DFT results

compound & symmetry & theory & remark & result & measured \\
\hline
Y3TaN4 & Cmmm & r2SCAN & - & ρ 7.90 g/cm3; E$_{hull}$ (compound itself excluded from the hull) 67 meV atom⁻¹; E$_{coh}$ per atom 6.68 eV per atom; DOS(E$_{F}$) 0.21 per eV per atom & - \\
monoclinic Mo(NH$_{3}$)F$_{6}$ & Cm, monoclinic & r2SCAN+rVV10 & - & ρ 3.23 g/cm3; E$_{hull}$ (compound itself excluded from the hull) 37 meV atom⁻¹; E$_{coh}$ per atom 4.02 eV per atom & - \\
tetragonal MgCdZn$_{2}$Te$_{4}$ & P$\bar{4}$2m, tetragonal & r2SCAN & - & ρ 5.133 g/cm3; ⟨d$_{NN}$⟩ 2.703 Å; lattice constant a 6.281 Å; c-axis length 6.378 Å; average distance from the Te site to its 4 nearest neighbors 2.735 Å & - \\
monoclinic SiAsSe & P2/m, monoclinic & r2SCAN+rVV10 & - & ρ 4.09 g/cm3; E$_{coh}$ per atom 3.78 eV per atom & - \\
triclinic La$_{6}$PtI$_{10}$ & P$\bar{1}$, triclinic & r2SCAN+rVV10 & - & ρ 5.62 g/cm3; E$_{hull}$ (compound itself excluded from the hull) 93 meV atom⁻¹; E$_{coh}$ per atom 4.21 eV per atom & - \\
a-HfTaLaO$_{x}$ (Hf:Ta:La = 62:20:18) & - & r2SCAN+rVV10 & a learned potential made the glass & mass density 8.668 g/cm3; Young's modulus E 125.315 GPa; mean coordination of the cations 6.622; mean bond length 2.173 Å; formation energy E$_{f}$ -3.608 eV per atom & - \\
hexagonal ScPdSn & P$\bar{6}$2c, hexagonal & r2SCAN+rVV10 & - & ρ 7.79 g/cm3; E$_{hull}$ (compound itself excluded from the hull) -41 meV atom⁻¹; E$_{coh}$ per atom 4.95 eV per atom; DOS(E$_{F}$) 0.32 per eV per atom & - \\
TiTcB2 & Pnma & r2SCAN & - & ρ 6.58 g/cm3; E$_{hull}$ (compound itself excluded from the hull) 158 meV atom⁻¹; E$_{coh}$ per atom 6.52 eV per atom; DOS(E$_{F}$) 0.37 per eV per atom & - \\
amorphous Hf66Ba22Al12 oxide & - & r2SCAN+rVV10 & a learned potential made the glass & mass density 7.493 g/cm3; Young's modulus E 92.535 GPa; mean coordination of the cations 6.142; mean bond length 2.260 Å; formation energy E$_{f}$ -3.593 eV per atom & - \\
orthorhombic SiBCP & Pmm2, orthorhombic & r2SCAN+rVV10 & - & ρ 3.09 g/cm3; E$_{hull}$ (compound itself excluded from the hull) 50 meV atom⁻¹; E$_{coh}$ per atom 5.95 eV per atom & - \\
breyite (CaSiO3) & P-1 & r2SCAN & - & ρ 3.08 g/cm3; E$_{hull}$ (compound itself excluded from the hull) 14 meV atom⁻¹; E$_{coh}$ per atom 6.30 eV per atom & density 2.916 g/cm³ (wollastonite-Tc, calculated from X-ray cell) \\
a-Ge–Te (18 at.% Ge and 82 at.% Te) & - & r2SCAN+rVV10 & a learned potential made the glass & mass density 5.471 g/cm3; Young's modulus E 20.251 GPa; average CN 2.520; mean bond length 2.732 Å; formation energy E$_{f}$ 0.084 eV per atom & - \\